Computed values

Ca₃AuSb₂ (space group Pnma) / r2SCAN+rVV10 / net spin moment μ_S from a spin-orbit calculation 0.86 μB per formula unit
Sr₃Al₂SnO₉ (space group P-3m1) / r2SCAN / net spin moment μ_S from a spin-orbit calculation 2.00 μB per formula unit
Ti₂Ni₉Ir (space group C2/m) / r2SCAN / net spin moment μ_S from a spin-orbit calculation 1.60 μB per formula unit
Zr₄C₂Bi (space group R-3m) / r2SCAN / net spin moment μ_S from a spin-orbit calculation 0.42 μB per formula unit
Rb₆PaO₆ (space group R-3) / r2SCAN / net spin moment μ_S from a spin-orbit calculation 0.97 μB per formula unit
SnTa3(PO4)6 (space group R3) / r2SCAN / net spin moment μ_S from a spin-orbit calculation 0.92 μB per formula unit
Ni₁₅PdSb₄ (space group P4/mmm) / r2SCAN / net spin moment μ_S from a spin-orbit calculation 1.82 μB per formula unit
Y5Ir4Pd (space group P4/mmm) / r2SCAN / net spin moment μ_S from a spin-orbit calculation 0.22 μB per formula unit
Sc₂HfZr₄ (space group R3m) / r2SCAN / net spin moment μ_S from a spin-orbit calculation 0.25 μB per formula unit
Y₂AuB₂ (space group Cmmm) / r2SCAN / net spin moment μ_S from a spin-orbit calculation 0.42 μB per formula unit
Ag₃Sn₃Se₈ (space group R-3m) / r2SCAN+rVV10 / net spin moment μ_S from a spin-orbit calculation 0.72 μB per formula unit
Zr₁₁Os₄ (space group Fm-3m) / r2SCAN / net spin moment μ_S from a spin-orbit calculation 0.12 μB per formula unit